First-principles data

| crystal | symmetry | case | functional | relative weight of four-phonon processes in the scattering of heat-conducting phonons at 550 K (r2SCAN+U Boltzmann transport) [%] | MFP above which phonons contribute half of κL at 550 K from the Boltzmann transport equation with r²SCAN+U [nm] |
|---|---|---|---|---|---|
| CoAgF6 | No. 2 | temperature: 550 | r²SCAN+U | 26.3 | 7.2 |